formula & symmetry & system & method & remark & thermoelectric power at 900 K and a carrier density of 1e+18 cm⁻³ [μV/K] & thermoelectric power at 900 K and a carrier density of 1e+19 cm⁻³ [μV/K] & thermoelectric power at 900 K and a carrier density of 1e+20 cm⁻³ [μV/K] & thermoelectric power at 900 K and a carrier density of 1e+21 cm⁻³ [μV/K] \\
\hline
tetragonal MgCd2ZnSe4 & I-4 & holes & HSE06 + spin-orbit coupling & - & 691 & 493 & 300 & 137 \\
K5Te3 & I4/m & holes & r2SCAN + spin-orbit coupling & The undoped crystal's own electrons and holes change the coefficient by 10 μV/K or more up to 10¹⁹ per cm³ at 300 K, up to 10²¹ at 600 K and up to 10²¹ at 900 K, and the second set's often at heavier doping and lower temperature too. Those values, of which some even have their sign reversed, hang on the gap, and on giving electrons and holes the same relaxation time. r2SCAN usually makes a gap too narrow. HSE06 gives these bands a gap of 0.75 eV; The holes are so heavy that they may hop rather than move in bands, which the calculation assumes & -211 & -215 & -238 & 5 \\
triclinic Sb2S3 & P-1 & holes & r2SCAN + spin-orbit coupling & - & 708 & 510 & 314 & 132 \\
CaMgGeO4 olivine & - & holes & HSE06 + spin-orbit coupling & - & 843 & 645 & 447 & 250 \\
monoclinic YCuMgTe3 & P2_1/m & electrons & r2SCAN + spin-orbit coupling & The undoped crystal's own electrons and holes change the coefficient by 10 μV/K or more up to 10¹⁸ per cm³ at 600 K and up to 10¹⁹ at 900 K, and the second set's often at heavier doping and lower temperature too. Those values hang on the gap, and on giving electrons and holes the same relaxation time. r2SCAN usually makes a gap too narrow. HSE06 gives these bands a gap of 0.88 eV & -103 & -312 & -178 & -80 \\
CdGeO3 ilmenite & - & holes & r2SCAN + spin-orbit coupling & - & 919 & 721 & 522 & 324 \\
Y2SnTe4 & C2/m & holes & HSE06 + spin-orbit coupling & - & 198 & 384 & 209 & 75 \\
hexagonal Ba3Sb2P & P-62m & electrons & HSE06 + spin-orbit coupling & - & -404 & -412 & -233 & -68 \\
chalcopyrite CdSnP2 & I-42d & holes & HSE06 + spin-orbit coupling & - & 668 & 471 & 281 & 120 \\
monoclinic Sr2TaN3 & C2/c & electrons & r2SCAN + spin-orbit coupling & - & -782 & -584 & -386 & -191 \\
trigonal BaCa(SO4)2 & P-3m1 & electrons & HSE06 + spin-orbit coupling & - & -580 & -382 & -194 & -56 \\
monoclinic Cd2UO5 & C2/c & electrons & r2SCAN + spin-orbit coupling & The electrons are so heavy that they may hop rather than move in bands, which the calculation assumes & -817 & -628 & -429 & -226 \\
hexagonal Ca2NI & P6_3/mmc & holes & HSE06 + spin-orbit coupling & - & 722 & 525 & 337 & 196 \\
rhombohedral Cu3TaSe3S & R3m & holes & r2SCAN + spin-orbit coupling & - & 742 & 544 & 349 & 171 \\
monoclinic CaMgGe2O6 & C2/c & holes & HSE06 + spin-orbit coupling & - & 774 & 576 & 378 & 179 \\
Hg2OCl & C2/c & holes & r2SCAN + spin-orbit coupling & - & 755 & 556 & 359 & 164 \\
monoclinic Y3BiO3 & C2/m & electrons & HSE06 + spin-orbit coupling & - & 381 & 144 & -339 & -163 \\
monoclinic Na2S4O6·2H2O & C2 & holes & HSE06 + spin-orbit coupling & - & 768 & 570 & 371 & 171 \\
monoclinic Ca2MgWO6 & P2_1/c & electrons & HSE06 + spin-orbit coupling & - & -792 & -594 & -397 & -210 \\
monoclinic Ca3Ga2N4 & C2/c & holes & HSE06 + spin-orbit coupling & - & 663 & 465 & 276 & 134 \\
rhombohedral Ca2SeS & R-3m & holes & r2SCAN + spin-orbit coupling & - & 655 & 458 & 269 & 121 \\
BiCuPtS3 & P212121 & electrons & HSE06 + spin-orbit coupling & - & -404 & -452 & -268 & -115 \\
Mg3PtO2(BO3)2 & C2/m & electrons & r2SCAN + spin-orbit coupling & The electrons are so heavy that they may hop rather than move in bands, which the calculation assumes & -855 & -657 & -458 & -256 \\
Na2TiF6 & P321 & holes & r2SCAN + spin-orbit coupling & The holes are so heavy that they may hop rather than move in bands, which the calculation assumes & 942 & 744 & 546 & 348 \\